revTPSS run on Pb5S2I6 in C2/m, no. 12 finished: unit cell volume (26 atoms) = 951.6 Å³, volume per atom = 36.60 Å³